Calculations on Hf$_{3}$SnO$_{8}$ in Amm2 with PBE yield a cell volume of 275.9 Å³ and a number of formula units Z of 2.

With r2SCAN, we obtain for Be2Si in Fm-3m a cell volume of 147.5 Å³ and a number of atoms in the cell of 12.

With r2SCAN, we obtain for Gd$_{3}$Sc$_{5}$O$_{12}$ in Ia$\bar{3}$d a cell volume (160 atoms) of 2130 Å³ and a volume per atom of 13.31 Å³.

With Stillinger-Weber (force field), we obtain for ordered CdS$_{0.25}$Se$_{0.5}$Te$_{0.25}$ in P$\bar{4}$m2 a cell volume (8 atoms) of 227.2 Å³ and a volume per atom of 28.40 Å³.